When β-chromium orthophosphate is calculated with PBEsol (remark: not the ground state), the magnetic moment is 3.0 μB/formula unit.
We ran r2SCAN+rVV10 on Pt₄Ge₃As₂Te₃ (R3) and found that its magnetic moment is 0.00 μB/formula unit.
When CoCuIn₂ (P4/mmm) is calculated with LAK (remark: not the ground state), the magnetic moment is 1.05 μB/formula unit.
We ran HSE06 on AcGaO₃ (Cmcm) and found that its magnetic moment is 0.00 μB/formula unit.
When SrCa₂FeTe₄Cl (I4/mcm) is calculated with PBE, the magnetic moment is 0.00 μB/formula unit.
When Sr₂K₂NiO₂Te₂ (I4/mmm) is calculated with r2SCAN+rVV10 (remark: not the ground state), the magnetic moment is 1.97 μB/formula unit.
We ran r2SCAN on LaO(NO₃) (lanthanum oxide nitrate) (R32) and found that its magnetic moment is 0.00 μB/formula unit.
When BaCu₂As₂ (I4/mmm) is calculated with PBEsol, the magnetic moment is 0.00 μB/formula unit.